Calculations on the monoclinic molybdenum trioxide (110) surface (space group Cc, No. 9) with r2SCAN (remark: may be polar) yield a surface energy σ of 1.19 J/m².

With r2SCAN, we obtain for hexagonal ordered Cs0.5Rb0.5I (space group P-6m2, No. 187) a computed band-gap energy of 4.12 eV.

With r2SCAN, we obtain for monoclinic CaY3Ir (space group P2_1/m, No. 11) a ρλ figure of merit along the worst transport axis of 47.6 ×10⁻¹⁶ Ω m² and a charge-current spin polarization Pj of 14 %.

With r2SCAN, we obtain for orthorhombic Ba3PaF10 (space group Cmcm, No. 63) an electron DOS mass mde of 21 m_0, an effective density of states in the conduction band at 300 K of 2.3e+21 cm^-3, a splitting between the lowest CB and the next like-spin CB of 0.00 eV, an E_CBM(opposite spin) − E_CBM of 0.62 eV, a hole density-of-states effective mass of 25 m_0 and an effective DOS Nv (T = 300 K) of 3.2e+21 cm^-3.